First-principles data

Task: estimate the r2SCAN+rVV10 result for CsP7 [Pbcm, No. 57].
Answer: cell volume (32 atoms) 835.2 Å³ and volume per atom 26.10 Å³

Q: What does DFT (r2SCAN) give for Ag2HgSnS2Se2 [P1, No. 1]?
A: The cell volume (8 atoms) is 210.6 Å³.

Q: What does DFT (PBEsol) give for Cs2SeO3 [P-3m1, No. 164]?
A: The cell volume is 295.3 Å³ and the number of atoms in the cell is 12.

Task: estimate the PET-MAD-S 1.6 (machine-learned potential) result for Cs2MgH2F2 [I4/mmm, No. 139].
Answer: cell volume (14 atoms) 263.1 Å³

Q: What does DFT (r2SCAN) give for ScI3 [R-3c]?
A: The cell volume (hexagonal axes, 24 atoms) is 900.5 Å³.

Q: What does PET-MAD-S 1.6 (machine-learned potential) give for Al7PAs2Sb4 [R3m, No. 160]?
A: The cell volume (hexagonal axes, Z = 3) is 1101 Å³.

Task: estimate the r2SCAN+D3(BJ) result for C4H12Br4FeP [F-43m].
Answer: cell volume 1330 Å³, number of atoms in the cell 88 and volume per atom 15.12 Å³

Q: What does hybrid DFT (HSE06) give for GdInS2 [R-3m, No. 166]?
A: The cell volume (hexagonal axes, 12 atoms) is 317.3 Å³.

Q: What does r2SCAN+rVV10 give for U2V2O9(SeO4)2 [P-1, No. 2]?
A: The cell volume (46 atoms) is 687.7 Å³.

Task: estimate the MACE-MPA-0 (machine-learned potential) result for ZrMoO4 [Cmmm, No. 65].
Answer: cell volume 154.2 Å³ and number of atoms in the cell 12

Q: What does DFT (r2SCAN) give for RbNiAs [C2/m, No. 12]?
A: The cell volume is 333.7 Å³ and the number of atoms in the cell is 12.

Q: What does rev-vdW-DF2 give for SrPd2SiAs [I4mm]?
A: The cell volume is 193.4 Å³, the number of formula units Z is 2 and the volume per atom is 19.34 Å³.